Calculated properties

Formula; Symmetry; Functional; Remark; Result
cubic Y12MgNi6; Im-3; DFT-r2SCAN; the magnetic order is undecided; magnetic moment 1.75 μB per formula unit
CaYbInS4; Pnma; r2SCAN+rVV10; -; magnetic moment 0.00 μB/formula unit
orthorhombic KLuHf2O6; Pmc21; DFT-PBE; -; magnetic moment 0.00 μB/formula unit
tetragonal Ni2Ir3Pt3; P4/nmm; DFT-r2SCAN; the magnetic order is undecided; total magnetic moment 2.79 μB per formula unit
Li4Cr3Mn3O12; F222; PBE+U; another spin order may be lower; magnetic moment 19.01 μB/formula unit
Cs2Au5In8; R-3m; DFT-r2SCAN; -; total spin moment per formula unit 0.00 μB
Gd3HfO; P-4m2; DFT-PBEsol; -; magnetic moment per formula unit 0.00 μB
Cu4As6N12O; I-43m; MS1; another spin order may be lower; total spin moment per formula unit 4.00 μB